[SOGGA11] Rh2AgCu3 in P4/mmm, #123: conventional cell volume (6 atoms) = 84.52 Å³
[r2SCAN+rVV10] LaGeI in P4/nmm, #129: unit-cell volume = 184.8 Å³, number of formula units Z = 2
[PBEsol] Y5NiTe4 in I4/m: volume of the conventional unit cell = 539.4 Å³, number of atoms in the cell = 20
[PBEsol] Mg2NiO3 in P-3m1, #164: volume of the conventional unit cell = 55.09 Å³, number of atoms in the cell = 6
[LDA] SiGeO4 in P6_3mc, #186: volume of the conventional unit cell = 221.8 Å³, number of atoms in the cell = 12
[rVV10] Ga7AlS8 in P3m1: conventional cell volume = 357.8 Å³, number of atoms in the cell = 16
[optB88-vdW] chalcopyrite CdGeAs2 in I-42d: volume of the conventional unit cell (Z = 4) = 416.8 Å³
[rev-vdW-DF2] Hg5Zn2Se7 in I-4m2, #119: cell volume V = 797.3 Å³, number of atoms in the cell = 28, volume per atom = 28.48 Å³
[r2SCAN+rVV10] ZnAl in P6_3/mmc, #194: unit cell volume (Z = 2) = 60.28 Å³, volume per atom = 15.07 Å³
[TM] Rh4SiP in R-3m, #166: cell volume (hexagonal axes, Z = 3) = 254.0 Å³
[r2SCAN+rVV10] MgCdSeS in P3m1, #156: cell volume (4 atoms) = 101.9 Å³
[PBE] Mn2CoBGe in I4/mcm: unit cell volume (Z = 4) = 224.2 Å³
[r2SCAN] Ca3Ag2Zn4 in C2/m: volume of the conventional unit cell (18 atoms) = 400.1 Å³
[HSE06] Ga6PN3Sb2 in Cm, #8: volume of the conventional unit cell = 456.5 Å³, number of atoms in the cell = 24, volume per atom = 19.02 Å³
[vdW-DF-C09] CdSnMoO6 in P312: unit cell volume (9 atoms) = 114.4 Å³
[r2SCAN] TbCrSe3 in Pnma: cell volume = 431.0 Å³, number of formula units Z = 4
[r2SCAN] Cd4S2SeTe in P3m1, #156: cell volume = 228.9 Å³, number of formula units Z = 1, volume per atom = 28.61 Å³
[PBE0] antimonselite (Sb2Se3): volume of the unit cell (Z = 4) = 590.6 Å³
[rev-vdW-DF2] AlSeCl in P3m1, #156: volume of the unit cell (Z = 1) = 77.81 Å³
[PBE+D3(BJ)] ZnSiN2 in P-6m2, #187: cell volume V = 46.12 Å³, number of atoms in the cell = 4, volume per atom = 11.53 Å³
[r2SCAN] Rb5Hg3F12 in P-62m, #189: unit cell volume = 393.2 Å³, number of formula units Z = 1
[LDA] Pb2SnI6 in R-3m, #166: conventional cell volume (hexagonal axes, Z = 3) = 1047 Å³, volume per atom = 38.78 Å³
[PBEsol] Pd4NiAgSn2 in Pmmm, #47: volume of the conventional unit cell = 124.0 Å³, number of formula units Z = 1
[HSEsol] Li2Pt3B in P4_332, #212: conventional cell volume (Z = 4) = 305.0 Å³
[PET-OMat-S (machine-learned potential)] Ba2PdCu3Ga4 in P-4m2, #115 (remark: doubtful: it relaxed to a cell whose proportions differ from the given one's by over 8%): volume of the unit cell = 213.2 Å³, number of atoms in the cell = 10
[EAM (force field)] Co2Pd3Ni2 in R3m, #160: volume of the conventional unit cell (hexagonal axes) = 270.9 Å³, number of formula units Z = 3
[r2SCAN+rVV10] AgW7Se16 in Cm, #8: unit-cell volume = 1018 Å³, number of atoms in the cell = 48, volume per atom = 21.20 Å³
[PBEsol] Cu3Rh in P6_3/mmc, #194: volume of the unit cell = 96.11 Å³, number of atoms in the cell = 8
[r2SCAN+rVV10] BiCu4O4 in P1, #1: unit cell volume = 962.6 Å³, number of formula units Z = 8, volume per atom = 13.37 Å³
[r2SCAN] Fe4Rh3Pd in Im-3m, #229: unit cell volume = 217.3 Å³, number of atoms in the cell = 16
[r2SCAN] Ti2Be3Ge in R-3m, #166: cell volume (hexagonal axes, 18 atoms) = 214.7 Å³
[PBEsol] CsRb2LuI6 in R3, #146: volume of the unit cell (hexagonal axes, 30 atoms) = 1533 Å³